We ran r2SCAN on ZnO in #186 and found that its maximum thickness-shear electromechanical coupling coefficient k² is 10.3 %, its thin-film piezo coefficient e31f (max.) is 1.04 C/m² and its (e31,f²/ε)_max is 12.3 GPa.
We ran PBEsol on antiperovskite Mg3NSb and found that its polycrystalline Poisson's ratio ν (Hill average) is 0.194, its polycrystalline longitudinal elastic wave velocity vl is 6.329 km/s, its speed of sound (shear waves, polycrystal) is 3.900 km/s and its ΘD (elastic) is 504.8 K.
We ran r2SCAN with HSE06 band edges on nitrogen replacing sulfur (N_S) in Cu2CdGeTe2S2 in #5 (defect formation energy minimized over growth conditions) and found that its formation energy (charge 0, Fermi level at VBM) is 3.05 eV and its formation energy (charge -1, Fermi level at VBM) is 3.09 eV.
When BaGa2GeSe6 in #1 is calculated with r2SCAN and r2SCAN+rVV10, the ion-clamped dielectric constant is 6.61, the ε_ion is 7.11, the refractive index n is 2.57, the optical anisotropy Δn is 0.110, the below-bandgap Fresnel reflectance is 0.194 and the electronic polarizability αe is 41.3 Å³ per formula unit.
We ran r2SCAN on Sc2ZrPd3 in #65 and found that its avg. Bader vol. (Sc) is 11.0 Å3, its avg. Bader vol. (Zr) is 14.4 Å3 and its avg. Bader vol. (Pd) is 24.2 Å3.
When Ni7CuZn4 in #2 is calculated with r2SCAN, the free-carrier plasma frequency is 4.38 eV, the √⟨v_F²⟩ is 3.42 ×10⁵ m/s, the ρ0λ product is 10.5 ×10⁻¹⁶ Ω m², the smallest intraband plasma frequency is 4.15 eV, the maximum plasma energy ħω_p is 4.58 eV and the resistivity scaling figure of merit ρλ for the best axis is 9.58 ×10⁻¹⁶ Ω m².
We ran r2SCAN+rVV10 on In3GaBr6 in Cmc21 and found that its E above hull is 47 meV per atom, its cohesive energy per atom is 2.78 eV per atom and its calculated density is 4.25 g/cm^3.
When melt-quenched amorphous Hf0.76La0.16Si0.08O0.881N0.692 is calculated with r2SCAN+rVV10 (remark: a learned potential made the glass), the mass density (ρ) is 8.64 g/cm^3.
We ran HSE06 on Zn2SnGeAs4 in #82 and found that its calculated Eg is 0.88 eV.
When a small electron polaron in Ba2HfO4 in #139 is calculated with r2SCAN (remark: no self-trapped carrier was found), the E_trap is 0.00 eV.
When Ba3Pd8Pt in #166 is calculated with r2SCAN, the avg. Bader charge (Ba) is 1.23 e, the avg. Bader charge (Pd) is -0.36 e and the avg. Bader charge (Pt) is -0.79 e.
When Ba3Pt2AuAs3 in #155 is calculated with PBEsol (remark: doubtful), the ΔE_mix vs. P-6m2 BaAuAs and P-6m2 BaPtAs is -6.554 meV per atom.